DFT results

Crystal & Space group & Functional & Result \\
\hline
Pb9As4S15 & R3m & r²SCAN+rVV10 & hole mass (in the ab plane) 3.7 m_e; hole mass (along c) 0.91 m_e \\
Sr$_{2}$Sb & P4/nmm, no. 129 & r²SCAN+rVV10 & hole mass (in the ab plane) 0.85 m_e; hole mass (along c) 0.72 m_e \\
C$_{22}$H$_{13}$BrO$_{3}$ & P$\bar{1}$, no. 2 & r²SCAN+rVV10 & hole mass (at 6° from b) 4.9 m_e; hole mass (at 12° from the normal to the bc plane) 14 m_e \\
TiSnB$_{2}$O$_{6}$ & R$\bar{3}$, no. 148 & r²SCAN & hole mass (in the ab plane) 1.4 m_e; hole mass (along c) 1.2 m_e \\
PtCuLa$_{4}$Ba$_{2}$O$_{10}$ & Cmmm, no. 65 & r²SCAN & hole mass (along c) 2.2 m_e; hole mass (along b) 4.8 m_e; hole mass (along a) 12 m_e \\
Ca2CdO2Cl2 & C2/m & r²SCAN & hole mass (at 7° from a) 1.9 m_e; hole mass (along b) 4.0 m_e; hole mass (at 7° from the normal to the ab plane) 5.6 m_e \\
GeS$_{2}$F$_{12}$ & Pnnm, no. 58 & r²SCAN+rVV10 & hole mass (along c) 1.6 m_e; hole mass (along b) 6.5 m_e; hole mass (along a) 11 m_e \\
OsAg$_{2}$Cl$_{6}$ & R$\bar{3}$, no. 148 & r²SCAN+rVV10 & hole mass (in the ab plane) 3.1 m_e; hole mass (along c) 2.2 m_e \\
FrIBr$_{2}$ & R$\bar{3}$m, no. 166 & r²SCAN+rVV10 & hole mass (in the ab plane) 2.3 m_e; hole mass (along c) 0.95 m_e \\
C$_{5}$H$_{11}$F$_{3}$N$_{2}$ & P$\bar{1}$, no. 2 & r²SCAN+rVV10 & hole mass (along a) 14 m_e \\
HfSnP$_{2}$O$_{8}$ & C2/m, no. 12 & r²SCAN & hole mass (at 15° from c) 0.99 m_e; hole mass (along b) 2.6 m_e; hole mass (at 15° from the normal to the bc plane) 3.5 m_e \\
PtGeSeS$_{2}$ & C2/m, no. 12 & r²SCAN+rVV10 & hole mass (at 14° from the normal to the bc plane) 0.63 m_e; hole mass (along b) 0.99 m_e; hole mass (at 14° from c) 1.3 m_e \\
CuRaNaF$_{6}$ & P312, no. 149 & r²SCAN & hole mass (in the ab plane) 32 m_e \\
BaCuBS3 & C2/m & r²SCAN & hole mass (along b) 0.35 m_e; hole mass (at 21° from the normal to the ab plane) 2.3 m_e; hole mass (at 4° from [10−1]) 9.7 m_e \\
K2TiBr2Cl4 & I4/mmm & r²SCAN+rVV10 & hole mass (in the ab plane) 2.5 m_e; hole mass (along c) 0.83 m_e \\
ScCuS$_{2}$ & C2/m, no. 12 & r²SCAN & hole mass (at 21° from [101]) 0.60 m_e; hole mass (at 21° from c) 0.94 m_e; hole mass (along b) 1.3 m_e \\
PbCPH$_{6}$Br$_{3}$ & Pm, no. 6 & r²SCAN+rVV10 & hole mass (at 4° from [10−1]) 0.23 m_e; hole mass (along b) 0.24 m_e; hole mass (at 4° from [101]) 0.27 m_e \\
NpCaO$_{2}$Br & P2$_{1}$/m, no. 11 & r²SCAN & hole mass (along b) 17 m_e \\
MnInSnCl5 & C2/c & r²SCAN+U+rVV10 & hole mass (at 15° from c) 1.3 m_e; hole mass (along b) 4.3 m_e; hole mass (at 15° from the normal to the bc plane) 6.6 m_e \\
GaCuTeS & Cc, no. 9 & r²SCAN & hole mass (at 16° from the normal to the bc plane) 0.24 m_e; hole mass (along b) 0.77 m_e; hole mass (at 16° from c) 1.5 m_e \\
NiTlCsBr$_{4}$ & P2$_{1}$/m, no. 11 & r²SCAN+U+rVV10 & hole mass (at 18° from a) 0.77 m_e; hole mass (at 18° from the normal to the ab plane) 1.8 m_e; hole mass (along b) 3.8 m_e \\
AlAsO$_{4}$ & C222$_{1}$, no. 20 & r²SCAN & hole mass (along c) 3.4 m_e; hole mass (along b) 3.9 m_e; hole mass (along a) 4.0 m_e \\
PtSr$_{8}$Si$_{2}$O$_{14}$ & C2, no. 5 & r²SCAN & hole mass (along b) 1.8 m_e \\
BiPdScSe3 & P21/m & r²SCAN+rVV10 & hole mass (along b) 0.31 m_e; hole mass (along a) 1.3 m_e; hole mass (normal to the ab plane) 16 m_e \\